First-principles data

Sc₃YO₆ in No. 206, vacant Sc site (Va_{Sc}), growth conditions most conducive to defect formation | r²SCAN with HSE06 band edges | formation energy with the Fermi level at midgap: 2.01 eV
hexagonal tungsten disilicide in No. 180, vacant Si site (Va_{Si}), growth conditions most conducive to defect formation | r²SCAN with HSE06 band edges (remark: further charges may be stable) | formation energy with the Fermi level at midgap: -0.81 eV
ZnMgSe₂ in No. 122, Zn-on-Se antisite defect (Zn_{Se}), growth conditions most conducive to defect formation | r²SCAN+rVV10 with HSE06 band edges (remark: further charges may be stable) | formation energy with the Fermi level at midgap: 2.97 eV
CuAu-I ordered GaInAs₂ in No. 115, Ga-on-In antisite defect (Ga_{In}), growth conditions most conducive to defect formation | r²SCAN+rVV10 with HSE06 band edges | formation energy with the Fermi level at midgap: -0.01 eV
anorpiment (arsenic(III) sulfide) in No. 2, substitutional Sn on the As site (Sn_{As}), 2i site, fractional coordinates 0.06, 0.14, 0.33, growth regime where this defect forms most readily | r²SCAN+rVV10 with HSE06 band edges | formation energy with the Fermi level at midgap: 0.77 eV
NbAg₃Se₂S₂ in No. 35, Se-on-S antisite defect (Se_{S}), growth conditions most conducive to defect formation | r²SCAN+rVV10 with HSE06 band edges (remark: Its formation energy is below zero at every Fermi level, so either the crystal takes up this defect in bulk, or a competing phase that would limit it isn't listed) | formation energy with the Fermi level at midgap: -0.12 eV
In₂ZnSe₂S₂ in No. 1, substitutional F on the S site (F_{S}), Wyckoff 1a (0.62, 0.09, 0.75), at the chemical potential limit that most favors the defect | r²SCAN+rVV10 with HSE06 band edges (remark: further charges may be stable) | formation energy with the Fermi level at midgap: 0.94 eV
ScVO₄ (scandium vanadate) in No. 63, interstitial vanadium, growth conditions most conducive to defect formation | r²SCAN with HSE06 band edges | formation energy with the Fermi level at midgap: 0.20 eV